Q: What does r2SCAN with HSE06 band edges give for TiSi in contact with Si(001), with Sc segregation (remark: this method failed its lab check)?
A: The electron Schottky barrier is 0.37 eV and the hole Schottky barrier is 0.75 eV.

Task: estimate the HSE06 result for Bi on Pb's site in K2Pb(SO4)2 in R-3m.
Answer: (+/0) charge transition level above the VBM 4.14 eV, (+/0) charge transition level below the CBM 1.93 eV, (0/-) charge transition level above the VBM 4.68 eV and (0/-) charge transition level below the CBM 1.38 eV

Q: What does r2SCAN give for Y4PtPSe2 in P2/m?
A: The single-crystal elastic constant C46 is 16.8 GPa.

Q: What does r2SCAN+rVV10 give for the Mössbauer signal from 121Sb nuclei in rhombohedral Cs$_2$K$_2$CdSb$_2$ in R$\bar{3}$m?
A: The Sb Mössbauer shift δ (w.r.t. InSb) is 0.52 mm/s, the antimony nuclear quadrupole coupling e²Qq is -6.90 mm/s, the principal EFG component V$_{zz}$ at the Sb site is 15.7 ×10²¹ V/m² and the quadrupole asymmetry parameter for antimony is 0.00.

Q: What does BEEF-vdW give for Ti2TaIr in P42/mmc?
A: The cell volume per atom is 16 Å³ per atom.

Q: What does r2SCAN+rVV10 give for the hcp Tl(10$\bar{1}$1)/hexagonal La(0001) interface?
A: The work of separation per unit area is 1.66 J/m^2, the shortest distance across the interface is 3.27 Å and the work function difference (film minus the substrate) is 0.34 eV.

Task: estimate the r2SCAN result for cubic NbV$_4$W in F$\bar{4}$3m.
Answer: average Bader charge of Nb 0.70 e, average Bader charge of V 0.08 e and average Bader charge of W -1.01 e

Task: estimate the r2SCAN result for orthorhombic Ba$_2$MgRh$_2$ in Immm.
Answer: principal EFG component V$_{zz}$ at the Ba site -9.75 ×10²¹ V/m², quadrupole asymmetry parameter for barium 0.38, Ba quadrupolar coupling constant C$_Q$ (absolute value) 55.6 MHz, max. NQR freq. (Ba) 28.5 MHz, principal EFG component V$_{zz}$ at the Mg site 2.78 ×10²¹ V/m² and quadrupole asymmetry parameter for magnesium 0.74

Task: estimate the PBEsol result for rhombohedral Ca$_3$NiMnO$_6$ in R$\bar{3}$c ((11$\bar{2}$0) in-plane biaxial strain of -2.4%) (remark: not the ground state).
Answer: optical absorption threshold at 10 per micron 2.918 eV, spectral reflectance at 589 nm 18.93 %, refractive index n (λ = 589 nm) 2.527, Im(ñ) at 589 nm 0.168, refractive index n (λ = 193 nm) 2.022 and Im(ñ) at 193 nm 1.052

Task: estimate the HSE06 result for cubic IrB in F$\bar{4}$3m (remark: without spin-orbit coupling).
Answer: calculated energy band gap 0.5 eV

Q: What does r2SCAN with HSE06 band edges give for a Ca$_{\mathrm{i}}$ center in tetragonal CaWO$_4$ in I4$_1$/a (at the allowed chemical potentials that minimize its formation energy) (remark: further charges may be stable)?
A: The ΔH$_f$ (E$_F$ = E$_{VBM}$ + E$_g$/2) is 2.29 eV.

Task: estimate the r2SCAN result for Ca2RhIr3Ge4 in P-4m2.
Answer: calculated energy band gap 0.0 eV

Task: estimate the r2SCAN result for triclinic LiPTeO$_5$ in P$\bar{1}$.
Answer: hole effective mass at 11° from the b axis 1.1 m₀, hole effective mass at 12° from the c axis 1.7 m₀ and hole mass 13° off the bc-plane normal 8.2 m₀

Task: estimate the r2SCAN result for tetragonal CuZn$_2$AlS$_4$ in I$\bar{4}$2m.
Answer: shear modulus μ 37 GPa and Young's modulus of elasticity 96 GPa

Q: What does r2SCAN shifted to the HSE06 gap give for triclinic RbCuNb$_3$Cl$_9$ in P$\bar{1}$?
A: The refractive index for 589 nm light polarised at an angle of 39° to the b-axis is 1.55, the principal refractive index at 589 nm (axis inclined 39° to c) is 1.63 and the refractive index for 589 nm light polarised at an angle of 52° to the b-axis is 1.72.

Q: What does r2SCAN+rVV10 give for monoclinic C$_6$H$_{14}$O$_5$ in P2$_1$?
A: The C 2p electron count per atom (filled states) is 2.7, the VBM-referenced center of mass of the occupied C 2p partial DOS is -4.80 eV, the H 1s electron count per atom (filled states) is 0.6, the VBM-referenced center of mass of the occupied H 1s partial DOS is -5.09 eV, the O 2p electron count per atom (filled states) is 4.7 and the VBM-referenced center of mass of the occupied O 2p partial DOS is -3.56 eV.

Task: estimate the r2SCAN+rVV10 result for monoclinic SrLaCuSe$_3$ in P2$_1$/m.
Answer: electron effective mass m* 0.56 m₀

Task: estimate the r2SCAN result for a (311) slab of thiospinel CuFeCr$_4$S$_8$ (terminated by S (out of 3 S) over Cr, 3 S, S and Cu and, on the other side, terminated by 2 S (out of 3 S) over S and Fe).
Answer: mean surface excess energy per unit area 0.92 J/m^2 and average of the principal surface stresses (mean of both faces, tension positive) 0.4 N/m

Q: What does r2SCAN give for X2-Y$_2$SiO$_5$ in C2/c (T/K = 600)?
A: The Λ$_{median}$ of heat-carrying phonons is 11 nm, the median phonon group velocity (heat-carrying modes) is 3.1 km s⁻¹ and the median lifetime of heat-carrying phonons is 3.2 ps.

Q: What does r2SCAN with HSE06 band edges give for TiSi$_2$ in contact with ZnSe(110) (remark: this method failed a lab check: a barrier's change between two contacts on one III–V crystal; this method failed a lab check: a barrier's change between two nitrides or other such compounds on Si or Ge)?
A: The electron Schottky barrier is 0.90 eV and the hole Schottky barrier is 1.39 eV.

Q: What does r2SCAN+rVV10 and r2SCAN give for InTe in P-6m2?
A: The effective LO phonon energy ħω_LO is 20 meV.

Task: estimate the r2SCAN+U shifted to the HSE06 gap result for monoclinic Li$_2$MnFe(BO$_3$)$_2$ in Cc.
Answer: E$_{onset}$ (direct absorption, α = 1/μm) 4.11 eV, calculated absorption onset relative to the band gap 0.28 eV, E$_{onset}$ (direct absorption, α = 10/μm) 5.36 eV, direct absorption coefficient at 589 nm 0.00 per μm and theoretical maximum power conversion efficiency of a 0.5 μm thick solar cell from direct absorption 0.0 %

Task: estimate the r2SCAN result for tetragonal Rb$_2$LaReN$_4$ in I$\bar{4}$ (remark: has imaginary modes; without LO-TO splitting).
Answer: highest optical phonon frequency at Γ 972 cm-1

Q: What does r2SCAN + spin-orbit coupling give for holes in hexagonal Na3Sb in P63/mmc (remark: The undoped crystal's own electrons and holes change the coefficient by 10 μV/K or more up to 10¹⁸ per cm³ at 900 K, and the second set's often at heavier doping and lower temperature too. Those values hang on the gap, and on giving electrons and holes the same relaxation time. r2SCAN usually makes a gap too narrow. HSE06 gives these bands a gap of 0.85 eV)?
A: The maximum power factor per unit relaxation time (PF/τ) for Seebeck magnitudes ≥ 100 μV/K at 300 K is 7.1 ×10¹⁰ W/(m K² s).